Calculated properties

- Cu6GaO8 (copper gallium oxide) [Fm-3m, #225], (111) face, outermost layer O, subsurface 3 Cu: DFT-r2SCAN work function Φ 4.62 eV
- AuSnSb2 (gold tin antimonide) [I-42d, #122], (110) face, 4.5 Å slab: r2SCAN+D3(BJ) work function Φ 4.78 eV